compound  symmetry  theory  result  experiment
C1b MnPtSb  -  r²SCAN  modulus of rigidity (G) 35.3 GPa; E 96.3 GPa; negative ratio of transverse to axial strain 0.36; crystallographic density D_x 10.3 g/cm³; inverse volume compressibility 118 GPa; universal anisotropic index 0.38  density = 10.38 g/cm³ (C1b, slowly cooled from 850 C, ordered)
HfZr₃Si₈  Pmm2, #25  r²SCAN  modulus of rigidity (G) 101 GPa; E 242 GPa  -
TaMn₃Rh₄  P4/mmm, #123  r²SCAN  modulus of rigidity (G) 94.4 GPa; E 244 GPa; negative ratio of transverse to axial strain 0.29; crystallographic density D_x 10.8 g/cm³; inverse volume compressibility 197 GPa; universal anisotropic index 0.28  -
Ca₃NiPd  P2₁/m, #11  r²SCAN  modulus of rigidity (G) 16.9 GPa; E 44.7 GPa; negative ratio of transverse to axial strain 0.32; crystallographic density D_x 3.80 g/cm³; inverse volume compressibility 40.3 GPa; universal anisotropic index 1.7  -
Cu2HgSnTe2Se2  Fmm2  r²SCAN+rVV10  modulus of rigidity (G) 19.8 GPa; E 53.2 GPa; negative ratio of transverse to axial strain 0.34; crystallographic density D_x 6.61 g/cm³; inverse volume compressibility 56.4 GPa; universal anisotropic index 0.87  -
La₄GePS₂  P2/m, #10  r²SCAN+rVV10  modulus of rigidity (G) 44.2 GPa; E 111 GPa; negative ratio of transverse to axial strain 0.25; crystallographic density D_x 5.49 g/cm³; inverse volume compressibility 74.8 GPa; universal anisotropic index 1.0  -
RhPb2  I4/mcm  r²SCAN  modulus of rigidity (G) 33.5 GPa; E 89.7 GPa; negative ratio of transverse to axial strain 0.34; crystallographic density D_x 12.9 g/cm³; inverse volume compressibility 92.0 GPa; universal anisotropic index 0.51  -
ScGa2RhO6  P21/m  r²SCAN  modulus of rigidity (G) 70 GPa; E 186 GPa  -